DFT-PBE predicts that B2 TiNi has a cell volume (Z = 1) of 27.25 Å³.

DFT-r2SCAN gives RbTbMo2O8 (space group P-3m1) a cell volume (12 atoms) of 239.6 Å³ and a volume per atom of 19.97 Å³.

DFT-r2SCAN gives Sr(HF)2(HF2)F (space group P1, No. 1) a cell volume of 104.2 Å³ and a number of atoms in the cell of 9.

DFT-PBEsol gives Cu5Hg2Ga (space group Fmmm, No. 69) a cell volume of 448.0 Å³ and a number of atoms in the cell of 32.

DFT-r2SCAN gives Sr5Al5Sb (space group P-6m2) a cell volume (11 atoms) of 316.7 Å³.

DFT-r2SCAN predicts that ScZr2Rh4Zn (space group R-3m) has a cell volume (hexagonal axes, 24 atoms) of 390.5 Å³.

DFT-PBE gives CoCuAlAs (space group Pmn2_1, No. 31) a cell volume of 111.7 Å³ and a number of formula units Z of 2.

DFT-r2SCAN gives Ag3Pt (space group I4/mmm, No. 139) a cell volume (Z = 2) of 133.2 Å³.

DFT-r2SCAN predicts that MgTi2CN2 (space group P-3m1, No. 164) has a cell volume (6 atoms) of 59.40 Å³.

SevenNet-0 (machine-learned potential) gives Bi3V3N8 (space group Pm, No. 6) (remark: doubtful: it relaxed to a cell whose proportions differ from the given one's by over 8%) a cell volume of 238.2 Å³ and a number of atoms in the cell of 14.

DFT-r2SCAN gives TlCr2RuO8 (space group C2/m, No. 12) a cell volume (24 atoms) of 369.8 Å³.

DFT-HSE06 predicts that PbIn16Se7S16 (space group C2) has a cell volume (Z = 2) of 2526 Å³.